DFT results

Formula & Symmetry & Method & Result \\
\hline
SrLiAs & No. 62 & r2SCAN+rVV10 & unit-cell volume (Z = 4) 274.8 Å³; volume per atom 22.90 Å³ \\
Si2C3 & No. 12 & PBEsol+D3(BJ) & unit cell volume 196.5 Å³; number of formula units Z 4 \\
GeO & Pmn21 & rVV10 & volume of the conventional unit cell (Z = 2) 66.57 Å³ \\
SrAsP2 & No. 2 & HSE06 & unit cell volume (8 atoms) 188.2 Å³ \\
Pt3PdFe & No. 8 & GGA-PBEsol & cell volume V (10 atoms) 143.7 Å³ \\
Cu3Ir2Mo3 & No. 155 & GGA-PBEsol & conventional cell volume (hexagonal axes, 24 atoms) 330.9 Å³ \\
WCoGe & Pnma & vdW-DF3-opt1 & volume of the unit cell 157.4 Å³; number of formula units Z 4 \\
GeSiSb2As2 & No. 156 & r²SCAN & unit cell volume 175.3 Å³; number of atoms in the cell 6 \\
ReTiGe & No. 189 & r²SCAN & cell volume (9 atoms) 135.1 Å³ \\
Mo5W3N8 & No. 156 & r²SCAN & unit cell volume 161.6 Å³; number of formula units Z 1 \\
V2Cs6Cl7F5 & No. 123 & r2SCAN+U & unit cell volume 534.2 Å³; number of atoms in the cell 20 \\
ZnK2RbCsP2 & No. 160 & PET-OMat-S (machine-learned potential) & volume of the conventional unit cell (hexagonal axes) 811.6 Å³; number of atoms in the cell 21 \\